{"compound": "orthorhombic Ba2SiO4", "space_group": "Pnma, no. 62", "system": "v(Si) defect", "method": "r2SCAN with HSE06 band edges", "remark": "further charges may be stable", "transition level above valence band (0/-2) [eV]": 2.78, "transition level below conduction band (0/-2) [eV]": 3.64, "transition level above valence band (-2/-3) [eV]": 3.06, "transition level below conduction band (-2/-3) [eV]": 3.36, "transition level above valence band (-3/-4) [eV]": 3.18, "transition level below conduction band (-3/-4) [eV]": 3.24}